Simulation summary

Co₀.₆B₀.₂₈C₀.₀₆W₀.₀₆ glass by r2SCAN meta-GGA (remark: a learned potential made the glass) → specific mass 9.03 g/cm^3